Computed values

formula, space group, case, experiment, functional, result
sulvanite-type copper vanadium selenide, -, -, -, GGA-PBE, hole mass (harmonic mean over directions) 0.629 m_e
sodium fluoride, "P4_2/mcm, #132", -, "NaF (Fm-3m): cohesive energy = 181.9 kcal/mol; NaF (villiaumite, Fm-3m): density = 2.8021 g/cm³ (X-ray)", r2SCAN+rVV10, density 2.60 g/cm³; energy above competing phases 37 meV/atom; cohesive energy 3.95 eV/atom
gallium phosphide, -, -0.8% isotropic strain within the (001) plane, "GaP (F-43m): electron mass = 0.25 m_e (n-type, cyclotron mass, B along [100], pulsed-field cyclotron resonance)", r2SCAN meta-GGA, mean electron mass 0.30 m_e
U3Sb2N2, "I4/mmm, #139", -, -, GGA-PBE, net moment 0.86 μB/atom